Simulation summary

Formula  Symmetry  System  Functional  Result
B4 zinc monoxide  -  (V_O–F_O) defect complex  HSE06  total magnetisation (charge state +3) 0 μB; total magnetisation (charge state +1) 0 μB
ZrSnO4  No. 15  temperature: 600 K  r2SCAN  phonon frequency at 50% of cumulative κ_lat (grain size 100 nm) 95 cm⁻¹; phonon frequency at 90% of cumulative κ_lat (grain size 100 nm) 384 cm⁻¹